First-principles data

compound	space group	method	remark	alloy formation enthalpy from the Cmcm parent compounds LaCN2F and LaGeN2F [meV/atom]
La2GeCN4F2	C2/m	vdW-DF-C09	doubtful: the cell and its end members may not have kept one structure	38.70